Formula  Symmetry  Functional  Mean atomic volume [Å^3/atom]
Cu6GaO8  Fm-3m  r²SCAN  12.2
VMgO₂  R3̄m, #166  r2SCAN+U  9.7